Calculated properties

We ran GGA-PBEsol on NaRhSe$_2$ (R$\bar{3}$m) and found that its effective mass of electrons is 0.25 mₑ.
We ran HSE on Ag$_\text{i}$ in amorphous aluminum-magnesium-oxygen (28.6 at.% Al, 14.3 at.% Mg and 57.1 at.% O) (site-averaged) (remark: this method missed its lab check; a learned potential made the glass; only 2 of 6 sites gave a value) and found that its vertical (Franck–Condon) +2 → +3 transition level above the VBM is -1.27 eV and its unrelaxed charge transition level, energy below E$_{CBM}$, +2 → +3 in the +2 geometry is 6.51 eV.